BaHg₂F₆ (space group I4/mmm, no. 139) | r²SCAN+U | cell volume (Z = 2) 286.4 Å³
Li₄ZnN₂ (space group R3̄m, no. 166) | r²SCAN | cell volume (hexagonal axes) 214.3 Å³ | number of atoms in the cell 21
ScMnSi (space group P6̄2m, no. 189) | r²SCAN | cell volume 148.3 Å³ | number of formula units Z 3 | volume per atom 16.48 Å³
HfZn3 (space group Pm-3m) | r²SCAN | cell volume (4 atoms) 64.20 Å³ | volume per atom 16.05 Å³
Li₂ZnSnTe₄ (space group I4̄2m, no. 121) | r²SCAN | cell volume 499.2 Å³ | number of formula units Z 2
Sr7Sn10As12 (space group P2/m) | PBEsol | cell volume (Z = 1) 799.8 Å³ | volume per atom 27.58 Å³
wurtzite CdS | PBEsol | cell volume (4 atoms) 98.82 Å³
Fe₂PdS₄ (space group I4/m, no. 87) | r²SCAN+rVV10 | cell volume 292.2 Å³ | number of atoms in the cell 14